Calculated properties

MgReO3 [R-3, #148] by r2SCAN → calculated minimum direct band gap 1.66 eV
LaSbTe [Pnma] by HSE06 → calculated minimum direct band gap 0.86 eV